At the DFT (r2SCAN) level, Zn2V6C (P-62m) shows an elastic tensor component C11 of 255 GPa, an elastic tensor component C12 of 142 GPa, an elastic tensor component C13 of 115 GPa, an elastic tensor component C33 of 348 GPa and an elastic tensor component C44 of 115 GPa. According to DFT (r2SCAN), AuBa2Si3 (Fmmm) has an elastic tensor component C11 of 146 GPa, an elastic tensor component C12 of 27.9 GPa, an elastic tensor component C13 of 32.2 GPa, an elastic tensor component C22 of 103 GPa, an elastic tensor component C23 of 28.5 GPa and an elastic tensor component C33 of 145 GPa. At the DFT (r2SCAN) level, Pb2K6O5 (P-1) shows an elastic tensor component C45 of -2.7 GPa, an elastic tensor component C46 of 0.8 GPa and an elastic tensor component C56 of -0.6 GPa. According to r²SCAN+rVV10 and r²SCAN, Ba2SiSe5 (Cm) has an elastic tensor component C11 of 51.4 GPa, an elastic tensor component C12 of 24.1 GPa, an elastic tensor component C13 of 25.1 GPa, an elastic tensor component C22 of 72.0 GPa, an elastic tensor component C23 of 12.7 GPa and an elastic tensor component C33 of 49.4 GPa. At the DFT (r2SCAN) level, AgPd9Fe2 (P4/mmm) shows an elastic tensor component C11 of 220 GPa, an elastic tensor component C12 of 152 GPa, an elastic tensor component C13 of 151 GPa, an elastic tensor component C33 of 223 GPa, an elastic tensor component C44 of 81.5 GPa and an elastic tensor component C66 of 84.4 GPa. According to r²SCAN+rVV10, Al2Eu3As4 (C2/c) has an elastic tensor component C46 of -0.9 GPa. At the r²SCAN+U level, Mn5OF11 (P1) shows an elastic tensor component C45 of 1.5 GPa, an elastic tensor component C46 of -2.6 GPa and an elastic tensor component C56 of -10.5 GPa. According to DFT (r2SCAN), Sn2AlPt7 (I4/mmm) has an elastic tensor component C11 of 241 GPa, an elastic tensor component C12 of 171 GPa, an elastic tensor component C13 of 157 GPa, an elastic tensor component C33 of 242 GPa, an elastic tensor component C44 of 57.4 GPa and an elastic tensor component C66 of 107 GPa. At the DFT (r2SCAN) level, Ti2O9P2 (C2/m) shows an elastic tensor component C44 of 43.3 GPa, an elastic tensor component C55 of 62.4 GPa, an elastic tensor component C66 of 54.8 GPa, an elastic tensor component C15 of 9.5 GPa, an elastic tensor component C25 of -7.2 GPa and an elastic tensor component C35 of 21.2 GPa. At the DFT (r2SCAN) level, CuPtFe (Imm2) shows an elastic tensor component C11 of 327 GPa, an elastic tensor component C12 of 158 GPa, an elastic tensor component C13 of 106 GPa, an elastic tensor component C22 of 247 GPa, an elastic tensor component C23 of 177 GPa and an elastic tensor component C33 of 333 GPa. At the DFT (r2SCAN) level, Ba3InAlGe2 (Imm2) shows an elastic tensor component C44 of 20.2 GPa, an elastic tensor component C55 of 13.4 GPa and an elastic tensor component C66 of 30.2 GPa. According to DFT (r2SCAN), LaSbO4 (P2_1/c) has an elastic tensor component C11 of 143 GPa, an elastic tensor component C12 of 57.4 GPa, an elastic tensor component C13 of 77.7 GPa, an elastic tensor component C22 of 148 GPa, an elastic tensor component C23 of 65.8 GPa and an elastic tensor component C33 of 198 GPa. According to DFT (r2SCAN), NbBa2OS3 (Immm) has an elastic tensor component C44 of 28.3 GPa, an elastic tensor component C55 of 16.4 GPa and an elastic tensor component C66 of 55.3 GPa. According to DFT (r2SCAN), Al12RhSc4 (Im-3m) has an elastic tensor component C11 of 191 GPa, an elastic tensor component C12 of 53.4 GPa and an elastic tensor component C44 of 67.7 GPa. At the r²SCAN+rVV10 level, SrSn2Br6·5H2O (C2/c) shows an elastic tensor component C11 of 33.9 GPa, an elastic tensor component C12 of 13.3 GPa, an elastic tensor component C13 of 8.8 GPa, an elastic tensor component C22 of 33.7 GPa, an elastic tensor component C23 of 10.6 GPa and an elastic tensor component C33 of 35.9 GPa. At the r²SCAN+rVV10 level, GdSb (Fm-3m) shows an elastic tensor component C11 of 159 GPa, an elastic tensor component C12 of 15.6 GPa and an elastic tensor component C44 of 25.8 GPa. According to DFT (r2SCAN), Mg5Rh4Cu (P4/mmm) has an elastic tensor component C11 of 172 GPa, an elastic tensor component C12 of 90.6 GPa, an elastic tensor component C13 of 82.9 GPa, an elastic tensor component C33 of 178 GPa, an elastic tensor component C44 of 71.2 GPa and an elastic tensor component C66 of 81.7 GPa. According to r²SCAN+rVV10, AuCsS (Cmcm) has an elastic tensor component C11 of 48.7 GPa, an elastic tensor component C12 of 1.9 GPa, an elastic tensor component C13 of 1.7 GPa, an elastic tensor component C22 of 42.3 GPa, an elastic tensor component C23 of 23.5 GPa and an elastic tensor component C33 of 31.9 GPa. At the r²SCAN+U level, VBa2O4 (P2_1/c) shows an elastic tensor component C46 of -4.1 GPa. At the DFT (r2SCAN) level, ZrPd2Si (Cmcm) shows an elastic tensor component C11 of 244 GPa, an elastic tensor component C12 of 139 GPa, an elastic tensor component C13 of 155 GPa, an elastic tensor component C22 of 291 GPa, an elastic tensor component C23 of 96.3 GPa and an elastic tensor component C33 of 297 GPa. According to DFT (r2SCAN), ordered Zr0.75Ti0.25Al2 (R3m) has an elastic tensor component C11 of 258 GPa, an elastic tensor component C12 of 51.6 GPa, an elastic tensor component C13 of 54.5 GPa, an elastic tensor component C33 of 256 GPa, an elastic tensor component C44 of 106 GPa and an elastic tensor component C14 of 4.4 GPa. According to DFT (r2SCAN), ScNi2Pt (P4/mmm) has an elastic tensor component C11 of 276 GPa, an elastic tensor component C12 of 141 GPa, an elastic tensor component C13 of 132 GPa, an elastic tensor component C33 of 255 GPa, an elastic tensor component C44 of 114 GPa and an elastic tensor component C66 of 105 GPa. At the DFT (r2SCAN) level, In2Pd9Ni (P4/mmm) shows an elastic tensor component C11 of 201 GPa, an elastic tensor component C12 of 148 GPa, an elastic tensor component C13 of 155 GPa, an elastic tensor component C33 of 194 GPa, an elastic tensor component C44 of 77.5 GPa and an elastic tensor component C66 of 68.4 GPa. At the DFT (r2SCAN) level, Pt3PdB2 (Pm) shows an elastic tensor component C44 of 46.7 GPa, an elastic tensor component C55 of 118 GPa, an elastic tensor component C66 of 60.9 GPa, an elastic tensor component C15 of 15.4 GPa, an elastic tensor component C25 of 9.2 GPa and an elastic tensor component C35 of 15.1 GPa.